Calculated properties

crystal	space group	system	functional	remark	result
zinc telluride	-	Ta_Zn defect	HSE06 hybrid DFT	-	emission FWHM at 300 K for hole capture in charge state 0 0.27 eV
MgHgO2	R-3m	F on O's site	r²SCAN with HSE06 band edges	-	emission FWHM at 300 K for hole capture in charge state 0 0.49 eV
Al₂TeSe₂	I4₁md	Te_Al defect	r²SCAN+rVV10 with HSE06 band edges	further charges may be stable	spectral width of the emission at T = 300 K (e⁻ capture, initial q = 0) 0.41 eV
double perovskite Sr₂InTaO₆	-	Ni_Ta defect	r²SCAN with HSE06 band edges	-	emission FWHM at 300 K for hole capture in charge state -3 0.63 eV
ScGa₃N₄	Cm	v_Sc defect	r²SCAN with HSE06 band edges	further charges may be stable	emission FWHM at 300 K for hole capture in charge state -1 0.34 eV
KNbS₂	P6₃/mmc	F_S defect	r²SCAN with HSE06 band edges	-	spectral width of the emission at T = 300 K (e⁻ capture, initial q = +1) 0.37 eV
rubidium zirconium phosphate	R3̄c	Zrᵢ defect	r²SCAN with HSE06 band edges	further charges may be stable	spectral width of the emission at T = 300 K (e⁻ capture, initial q = +4) 0.71 eV
Ba₂Ge₂Te₅	Pna2₁	Br_Te defect, Wyckoff position 4a (0.08, 0.7, 0.55)	r²SCAN+rVV10 with HSE06 band edges	-	emission FWHM at 300 K for hole capture in charge state 0 0.31 eV
Cs3Pr2PmS6	C2/m	Cs on Pr's site	r²SCAN+rVV10 with HSE06 band edges	further charges may be stable	spectral width of the emission at T = 300 K (e⁻ capture, initial q = -1) 0.40 eV
Y₃O₄Br	Cmcm	F_O defect, Wyckoff position 4c at (0, 0.57, 0.25)	r²SCAN with HSE06 band edges	further charges may be stable	emission FWHM at 300 K for hole capture in charge state 0 0.64 eV
Mg₃ZnO₄	Cm	v_Zn defect	r²SCAN with HSE06 band edges	-	spectral width of the emission at T = 300 K (e⁻ capture, initial q = -1) 0.59 eV
PbUO4	Pbcm	U vacancy	r²SCAN with HSE06 band edges	-	spectral width of the emission at T = 300 K (e⁻ capture, initial q = -2) 0.61 eV
α-triphosphorus pentanitride	C2/c	C_N defect, Wyck. 8f, x/a = 0.14, y/b = 0.36, z/c = 0.9	r²SCAN with HSE06 band edges	-	spectral width of the emission at T = 300 K (e⁻ capture, initial q = 0) 0.73 eV
Ca₃Al₂P₄	C2/c	Al_P defect, Wyck. 8f, x/a = 0.11, y/b = 0.33, z/c = 0.48	r²SCAN with HSE06 band edges	further charges may be stable	emission FWHM at 300 K for hole capture in charge state -1 0.34 eV
InSb2S4Cl	C2/m	Cl vacancy	r²SCAN+rVV10 with HSE06 band edges	further charges may be stable	emission FWHM at 300 K for hole capture in charge state -1 0.54 eV
α-alumina	-	Mg_Al defect	DD-RSH-CAM	further charges may be stable	spectral width of the emission at T = 300 K (e⁻ capture, initial q = 0) 0.90 eV
diamond (carbon)	-	I_C defect	HSE06 hybrid DFT	-	spectral width of the emission at T = 300 K (e⁻ capture, initial q = +2) 0.48 eV
monoclinic barium orthotitanate	-	Nb_Ti defect	DD-RSH-CAM	-	emission FWHM at 300 K for hole capture in charge state 0 0.84 eV
trigonal lithium niobate	-	Ti_Li defect	r²SCAN with HSE06 band edges	further charges may be stable	emission FWHM at 300 K for hole capture in charge state +2 0.58 eV
ZnP₂S₆	C2/c	Znᵢ defect	r²SCAN with HSE06 band edges	further charges may be stable	spectral width of the emission at T = 300 K (e⁻ capture, initial q = +1) 0.48 eV
Ba₂ScO₃F	I4mm	Sc_Ba defect, Wyckoff position 2a (0, 0, 0.28)	r²SCAN with HSE06 band edges	-	emission FWHM at 300 K for hole capture in charge state 0 0.62 eV
PbFCl-type NdOCl	-	Fe on Nd's site	r²SCAN with HSE06 band edges	-	emission FWHM at 300 K for hole capture in charge state -1 0.70 eV
O3-NaRhO₂	-	Mg_Na defect	r²SCAN with HSE06 band edges	further charges may be stable	emission FWHM at 300 K for hole capture in charge state 0 0.53 eV
Ca₂(C₂O₄)Cl₂·2H₂O	C2/m	S_O defect, Wyckoff position 8j (0.11, 0.32, 0.99)	r²SCAN with HSE06 band edges	further charges may be stable	spectral width of the emission at T = 300 K (e⁻ capture, initial q = +1) 0.75 eV
K₆Si₂O₇	P2₁/c	B_Si defect	r²SCAN with HSE06 band edges	-	spectral width of the emission at T = 300 K (e⁻ capture, initial q = 0) 0.81 eV
brannerite-type zinc metavanadate	-	vanadium self-interstitial	r²SCAN with HSE06 band edges	further charges may be stable	emission FWHM at 300 K for hole capture in charge state +3 0.54 eV
Na₂Ga₂GeO₆	C2/m	Mg_Ga defect	r²SCAN with HSE06 band edges	further charges may be stable	spectral width of the emission at T = 300 K (e⁻ capture, initial q = 0) 0.74 eV
gallium(III) telluride	Cc	v_Ga defect, Wyckoff position 4a (0, 0.09, 0)	r²SCAN+rVV10 with HSE06 band edges	-	emission FWHM at 300 K for hole capture in charge state -3 0.20 eV
marcasite FeS2	Pnnm	Br on S's site	r²SCAN with HSE06 band edges	-	emission FWHM at 300 K for hole capture in charge state 0 0.25 eV
AgBi₂InS₅	Cmc2₁	F_S defect, Wyckoff position 4a (0, 0.43, 0.93)	r²SCAN with HSE06 band edges	-	emission FWHM at 300 K for hole capture in charge state 0 0.44 eV
AlVO4	C2/m	Si on V's site	r²SCAN with HSE06 band edges	further charges may be stable	spectral width of the emission at T = 300 K (e⁻ capture, initial q = 0) 0.69 eV
Lu₃AlO₆	Cmc2₁	Luᵢ defect	r²SCAN with HSE06 band edges	-	emission FWHM at 300 K for hole capture in charge state +1 0.69 eV